At the DFT (r2SCAN) level, Ce2Rh6Be (Fm-3m) shows an incompressibility of 179 GPa.